| Formula | Symmetry | Theory | Reflectance at 450 nm [%] | Reflectance at 550 nm [%] | Reflectance at 633 nm [%] | Reflectance at 650 nm [%] |
|---|---|---|---|---|---|---|
| Au$_{4}$Pd$_{3}$Hf$_{2}$ | C2/m, no. 12 | r2SCAN | 50 | 49 | 49 | 48 |
| IrYSi | P2$_{1}$/c, no. 14 | r2SCAN | 46 | 48 | 51 | 51 |
| K2AgCu2Cl6 | C2/m | r2SCAN+U+rVV10 | 5 | 9 | 8 | 10 |
| CrNbSi$_{4}$ | C2/m, no. 12 | r2SCAN | 48 | 50 | 47 | 46 |